DFT results

Rb2Na2Pb4SbAs3 (Cm) | HSE | conventional cell volume: 802.2 Å³ | number of formula units Z: 2 | volume per atom: 33.42 Å³
W₇Na₃N₁₂ (P3̄1m) | r²SCAN | conventional cell volume: 239.4 Å³ | number of atoms in the cell: 22
In3NP2 (Pm) | PET-OMat-S (machine-learned potential) | conventional cell volume: 270.0 Å³ | number of atoms in the cell: 12 | volume per atom: 22.50 Å³
ordered CdS₀.₅Te₀.₅ (Pmn2₁) | Stillinger-Weber (force field) | conventional cell volume (8 atoms): 232.7 Å³ | volume per atom: 29.09 Å³